Computed values

* InN [P-6m2]: DFT (PBEsol) unit cell volume (Z = 1) 26.15 Å³
* CsTlY2Te4 [P2/m]: r2SCAN+rVV10 unit cell volume 296.6 Å³, number of atoms in the cell 8
* IrNi2Cu [Cmcm]: DFT (PBE) conventional cell volume (Z = 4) 194.2 Å³
* MgAg2SiSe2S2 [Pc]: AM05 cell volume 373.9 Å³, number of formula units Z 2
* Janus SnSSe [P3m1]: DFT (LDA) cell volume (Z = 1) 69.71 Å³
* Zr2Ge [I4/mcm]: DFT (r2SCAN) cell volume V (Z = 4) 240.4 Å³
* TiSiO4 [C2]: rigid-ion Morse (force field) unit-cell volume (24 atoms) 480.2 Å³
* Hf4IrRhCo2 [Amm2]: DFT (r2SCAN) unit-cell volume 268.9 Å³, number of atoms in the cell 16
* NTe [Cmcm]: rev-vdW-DF2 cell volume 150.9 Å³, number of formula units Z 4
* La2IrPd [Fm-3m]: DFT (PBEsol) volume of the conventional unit cell 363.8 Å³, number of atoms in the cell 16
* TaTiVCu [Ama2]: hybrid DFT (HSE06) cell volume (Z = 4) 238.4 Å³
* TiCu2Al [F-43m]: LAK cell volume (16 atoms) 224.3 Å³
* Hf2Fe3Si [P63/mmc]: DFT (r2SCAN) cell volume V 169.9 Å³, number of atoms in the cell 12
* Ca2Ni4AgSn3 [P-4m2]: r2SCAN+rVV10 volume of the unit cell 190.5 Å³, number of formula units Z 1
* Pd3Au [Cmmm]: DFT (PBEsol) cell volume 121.1 Å³, number of atoms in the cell 8
* NaSbSe2 [R-3m]: mBEEF volume of the unit cell (hexagonal axes) 307.7 Å³, number of atoms in the cell 12
* HfSn2Se6 [R-3]: rev-vdW-DF2 unit-cell volume (hexagonal axes, 27 atoms) 715.8 Å³
* Mn2Ag4GaSn [R-3m]: PET-OMat-S (machine-learned potential) cell volume V (hexagonal axes) 422.9 Å³, number of atoms in the cell 24
* rutile VO2: SevenNet-0 (machine-learned potential) cell volume (6 atoms) 62.19 Å³
* Ti2PtS4Se2 [Cm]: HSE06+D3 cell volume 363.4 Å³, number of formula units Z 2, volume per atom 20.19 Å³
* alpha-WC: AM05 unit-cell volume (2 atoms) 20.60 Å³
* Mg6In2Ga [Immm]: MACE-MPA-0 (machine-learned potential) cell volume V (18 atoms) 404.3 Å³
* LaOSe [I4/mmm]: DFT (PBE) volume of the conventional unit cell (Z = 4) 271.1 Å³
* CdZn2STe2 [Cm]: DFT (PBEsol) cell volume V (12 atoms) 320.0 Å³